CaHMgP [R$\bar{3}$m, no. 166], under biaxial strain of -1% in the (11$\bar{2}$0) plane / DFT-HSE06 / lowest q = 0 optical phonon frequency ν$_{opt}$ (minus sign if imaginary) 125.9 1/cm
Nb$_3$Mo$_3$AlSn intermetallic [R3, no. 146] / DFT-r2SCAN / average volume per atom 17 Å3/atom
La$_3$AuO$_6$ (lanthanum gold oxide) [P2/m, no. 10] / DFT-HSE06 / theoretical E$_g$^dir 3.317 eV
half-Heusler titanium cobalt antimonide / DFT-HSE06 / theoretical E$_g$^dir 2.402 eV
KMg3Ga8 [P3m1], (0001) surface / DFT-r2SCAN (remark: on the first side of (0001), nearest to Ga and Mg) / r2SCAN activation energy for H$_2$ dissociation from the gas phase 0.569 eV / r2SCAN TS energy for H$_2$ dissociation relative to the gas-phase molecule and clean surface 0.57 eV / energy of dissociatively adsorbed H$_2$ with adjacent fragments, using the r²SCAN functional -0.03 eV
ScAlCr$_2$O$_6$ (scandium aluminum chromium oxide) [R3, no. 146], T = 600 K / r²SCAN+U / frequency ω at which the normalized cumulative κ$_L$ reaches 50% 109 1/cm / frequency ω at which the normalized cumulative κ$_L$ reaches 90% 280 1/cm
Au3SbS3 [R3c], interstitial H, in the growth that favours it most / r²SCAN with HSE06 band edges / ΔE$_f$(q = +1) with the Fermi energy at the VBM 0.14 eV / ΔE$_f$(q = 0) with the Fermi energy at the VBM 1.60 eV / ΔE$_f$(q = -1) with the Fermi energy at the VBM 3.22 eV
EuSn [Cmcm] / DFT-r2SCAN / L* (CIELAB colour) 70 / CIE a* -1 / CIE 1976 b* coordinate -4 / CIELAB chroma 4
La$_4$AuGe$_3$ (lanthanum gold germanide) [Pmm2, no. 25] / DFT-r2SCAN / average Bader charge of La 1.36 e / average Bader charge of Au -1.50 e / average Bader charge of Ge -1.32 e
La$_2$Mg$_6$Sn$_3$ intermetallic [P$\bar{6}$2m, no. 189] / DFT-r2SCAN / ratio of absorption cross-section to particle volume for a small sphere suspended in water at wavelengths of 400 to 700 nm 12 μm²/μm³ / ratio of absorption cross-section to particle volume for a small sphere suspended in water at wavelengths of 700 to 1350 nm 2.8 μm²/μm³
K$_3$Cu$_3$P$_2$ (potassium copper phosphide) [R$\bar{3}$m, no. 166] / DFT-r2SCAN / mean onsite force constant of the potassium atoms 32 N/m / mean onsite force constant of the copper atoms 90 N/m / mean onsite force constant of the phosphorus atoms 141 N/m
O1-CoO2 [P-3m1], at 300 K / r²SCAN+U+rVV10 / frequency ω at which the normalized cumulative κ$_L$ reaches 50% 147 1/cm / frequency ω at which the normalized cumulative κ$_L$ reaches 90% 320 1/cm
HfZrO4 [Pc], La on Hf's site next to Si on Hf's site, an ordered alloy / PBE0 (remark: the host may rearrange around La_Hf–Si_Hf(+2); the host may rearrange around La_Hf(+1)) / binding energy (positive = bound) for (La$_{\mathrm{Hf}}$–Si$_{\mathrm{Hf}}$)$^{+2}$ from La$_{\mathrm{Hf}}^{+1}$ + Si$_{\mathrm{Hf}}^{+1}$ 0.42 eV
ZB indium monophosphide, point defect Pb$_{\mathrm{In}}$, growth conditions most conducive to defect formation / r²SCAN+rVV10 with HSE06 band edges (remark: further charges may be stable) / E$_{form}$ (E$_F$ at midgap) 0.67 eV
Mg$_2$CoIn$_8$ intermetallic [P4/mmm, no. 123] / DFT-r2SCAN / density of states at the Fermi level 0.40 per eV per atom
cubic magnesium fluorozirconate / DFT-r2SCAN / stiffness coefficient c$_{11}$ 202 GPa / stiffness coefficient c$_{12}$ 21.3 GPa / stiffness coefficient c$_{44}$ 21.0 GPa
B$_6$Ba$_2$EuO$_{12}$ [R$\bar{3}$, no. 148] / DFT-r2SCAN / average Bader charge of Ba 1.68 e / average Bader charge of Eu 1.67 e / average Bader charge of B 2.41 e / average Bader charge of O -1.62 e
Be2GeO4 [I-42d] / DFT-r2SCAN / enthalpy of formation -2.4 eV/atom
cubic Cs$_2$ZrCl$_6$(111) on top of rhombohedral KTbS$_2$(0001) / r²SCAN+rVV10 with HSE06 band edges (remark: 4f levels left out) / valence band offset of the film with respect to the substrate -3.69 eV / conduction band offset of the film with respect to the substrate -1.90 eV
NaCa$_2$PbCl$_8$ (sodium calcium lead chloride) [P2/m, no. 10] / r²SCAN+rVV10 / enthalpy of formation -2.1 eV/atom
V$_2$PtC (vanadium platinum carbide) [P6$_3$/mmc, no. 194] / DFT-r2SCAN / ħω_p 5.00 eV / root-mean-square Fermi velocity 4.51 ×10⁵ m/s / ρ·λ 9.26 ×10⁻¹⁶ Ω m² / lowest plasma frequency ω$_p$ 3.37 eV / maximum plasma frequency 5.65 eV / electrical resistivity times electron mean free path (ρ·λ) for transport along the best axis 7.28 ×10⁻¹⁶ Ω m²
LaMgSi$_2$ (lanthanum magnesium silicide) [I4$_1$/amd, no. 141] / DFT-r2SCAN / plasma frequency 3.1 eV / ⟨v_F²⟩^(1/2) 0.63 ×10⁶ m/s / logarithmic average phonon frequency ω$_{log}$ 21 meV / Allen–Dynes root-mean-square phonon frequency ω$_2$ 25 meV / product λ⟨ω²⟩ of electron-phonon coupling strength and mean-square phonon energy 160 meV² / phonon energy at which the cumulative electron-phonon coupling λ(ω) reaches half its total 22 meV
At$_2$GdH [P6$_3$/mmc, no. 194] / r²SCAN+rVV10 / energy above the ground-state hull 0.0 meV/atom / mass density 8.34 g/cm³ / DFT+SOC formation energy -1.080 eV/atom
Lu4Zr3O12 [P1], holes / r²SCAN + spin-orbit coupling (remark: The holes are so heavy that they may hop rather than move in bands, which the calculation assumes) / Seebeck coefficient S at T = 900 K and doping concentration 1e+18 cm⁻³ 861 μV/K / Seebeck coefficient S at T = 900 K and doping concentration 1e+19 cm⁻³ 663 μV/K / Seebeck coefficient S at T = 900 K and doping concentration 1e+20 cm⁻³ 464 μV/K / Seebeck coefficient S at T = 900 K and doping concentration 1e+21 cm⁻³ 267 μV/K
Mg2HgCdS4 [I-42m], Cd on Hg's site, in the growth that favours it most / r²SCAN with HSE06 band edges / E$_{form}$ (E$_F$ at midgap) -0.08 eV
vacancy-ordered double perovskite cesium hexaiodohafnate, p-type conduction / r²SCAN + spin-orbit coupling / Seebeck coefficient S at T = 900 K and doping concentration 1e+18 cm⁻³ 768 μV/K / Seebeck coefficient S at T = 900 K and doping concentration 1e+19 cm⁻³ 570 μV/K / Seebeck coefficient S at T = 900 K and doping concentration 1e+20 cm⁻³ 373 μV/K / Seebeck coefficient S at T = 900 K and doping concentration 1e+21 cm⁻³ 185 μV/K
CaV$_2$O$_6$ (calcium metavanadate) [C2/m, no. 12], point defect Ni$_{\mathrm{V}}$ / r²SCAN with HSE06 band edges / unpaired-electron count n$_{unp}$ at a net charge of +2 3 / unpaired-electron count n$_{unp}$ at a net charge of 0 1 / unpaired-electron count n$_{unp}$ at a net charge of -1 4 / unpaired-electron count n$_{unp}$ at a net charge of -2 3
LuTiO3 [Pnma], (100) surface, ending in 2 O over Lu / r²SCAN+U / energy of the lowest unoccupied surface state below the CBM 0.26 eV / scalar surface stress ½ Tr f (positive if tensile) 1.2 N/m
Zr4NbCN4 [R3m] / DFT-PBEsol / enthalpy of formation -1.6 eV/atom
C9H16N3O2P [P21] / r²SCAN+rVV10 shifted to the HSE06 gap / refractive index at 589 nm at 30° to the c axis 1.70 / principal refractive index at 589 nm (20° from a) 1.74 / refractive index at 589 nm for light polarized along b 1.75
Chevrel-phase Mo$_3$Te$_4$ / DFT-r2SCAN / ρλ product along the least favorable axis 177 ×10⁻¹⁶ Ω m²
Se-Sb-S glass (17 at.% Sb and 15 at.% S, balance Se) / r²SCAN+rVV10 / ρ 4.411 g/cm³ / mean nearest-neighbour bond distance 2.465 Å